Ni5Pt4Ir in #123, palladium-for-platinum substitution (Pd(Pt)) (site 2 of 2), 25% Pd
functional: PBEsol
density of states N(E) averaged over approximately EF ± 0.4 eV: 1.529 states/eV per atom
spin polarization around the Fermi energy: -20.08 %
total magnetic moment per cell: 2.644 μB
largest atomic spin magnetic moment: 0.662 μB

Ca3Mn2Ge3O12 in I41/a
functional: r2SCAN+U
largest spin magnetic moment in an atom-centered sphere: 3.38 μB
average spin splitting within 1 eV below the valence band maximum: 0.018 eV
average spin splitting within 1 eV above the conduction band minimum: 0.014 eV

AgScLa4 in #123
functional: r²SCAN
maximum ρλ over the transport axes: 43.4 ×10⁻¹⁶ Ω m²
spin polarization of the current: -33 %

HfTeO5 in #15
functional: r2SCAN + SOC
VB spin splitting: 0.00 meV
k-linear spin-splitting coefficient of the valence band: 0.00 eV Å
conduction-electron spin splitting: 0.00 meV
conduction band spin splitting parameter αc: 0.00 eV Å

wurtz-stannite CdAg2SiS4
functional: r²SCAN
C11: 78.4 GPa
C12: 49.4 GPa
C13: 41.7 GPa
C22: 83.0 GPa
C23: 53.0 GPa
C33: 104 GPa

ScCuTe2 in #122
functional: HSE06+D3
remark: without LO-TO splitting
maximum zone-center phonon frequency (no LO-TO splitting): 259 cm⁻¹

Mn2Ti4O in #227
functional: r²SCAN
−ΔE for reaction with Mg(s): 0.25 eV per Mg atom
mass of Mg taken up in step 1 relative to initial sample mass: 2.6 %

In6Mg5Sr in #65
functional: r²SCAN
reflectance at a wavelength of 450 nm: 74 %
reflectance at a wavelength of 550 nm: 76 %
reflectance at a wavelength of 633 nm: 80 %
reflectance at a wavelength of 650 nm: 80 %

Hf4NaN5 in #71
functional: r²SCAN
net spin moment: 0.00 μB per atom

Al2CO in #122
functional: r²SCAN
bulk elastic modulus: 168 GPa

Sr2Au4Ge3Si in P-4m2
functional: r²SCAN
hyperbolic spectral bandwidth Δ(ħω): 0.00 eV
average interband ε₂ between 800 and 2500 nm: 30

FeSi4P4 in P1
functional: r²SCAN
EFG tensor eigenvalue Vzz for Fe: 2.49 ×10²¹ V/m²
EFG asymmetry parameter η at the Fe site: 0.28